Compound & Symmetry & Method & Result \\
\hline
LiI (lithium iodide) & P63/mmc & HSE06 & unit cell volume (Z = 2) 127.3 Å³ \\
H2AlBr5 & P1 & LDA & cell volume V (8 atoms) 192.7 Å³ \\
TaWS3Te & P3m1 & r2SCAN+D3(BJ) & cell volume V (Z = 1) 121.7 Å³; volume per atom 20.28 Å³ \\
MnCu2SnTe3Se & Cm & PBEsol & unit cell volume 427.4 Å³; number of atoms in the cell 16; volume per atom 26.71 Å³ \\
Fe4IrGa5 & P4/mmm & PET-OMat-S (machine-learned potential) & cell volume V (10 atoms) 125.6 Å³ \\
Na5ReO6 & C2/m & r2SCANh & unit-cell volume 282.0 Å³; number of formula units Z 2 \\
FeZrF6 & Fm-3m & PBE & unit cell volume (32 atoms) 553.6 Å³; volume per atom 17.30 Å³ \\
Mg4Nb2Se9 & P63/m & r2SCAN & cell volume V 715.9 Å³; number of atoms in the cell 30 \\
YZn4Ge2 & Pnma & r2SCAN & unit cell volume (28 atoms) 501.8 Å³ \\
Hf2S5 & P-1 & r2SCAN+rVV10 & unit cell volume (Z = 2) 317.8 Å³ \\
CsNO3 (caesium nitrate) & Pmmn & PBEsol & unit cell volume (Z = 2) 173.1 Å³; volume per atom 17.31 Å³ \\
IrNiCu5 & Cm & PET-OMat-S (machine-learned potential) & unit-cell volume (14 atoms) 169.9 Å³; volume per atom 12.14 Å³ \\
Pt2AuGe4 & R-3m & r2SCAN & conventional cell volume (hexagonal axes) 386.6 Å³; number of atoms in the cell 21 \\
Mo2Cr3Fe & R-3m & PBEsol & cell volume (hexagonal axes, 18 atoms) 223.1 Å³ \\
huanzalaite (magnesium wolframate) & - & SCAN+rVV10 & cell volume V 129.5 Å³; number of atoms in the cell 12 \\
Tl2Cd3Te4 & Ibam & PBE & cell volume V (36 atoms) 1308 Å³; volume per atom 36.32 Å³ \\